r2SCAN meta-GGA gives Y2PdAg (space group P4/mmm) a unit cell volume of 90.46 Å³ and a number of formula units Z of 1.
r²SCAN+U predicts that trigonal CoTiTeO6 (space group P-31c) has a volume of the conventional unit cell (Z = 2) of 200.5 Å³ and a volume per atom of 11.14 Å³.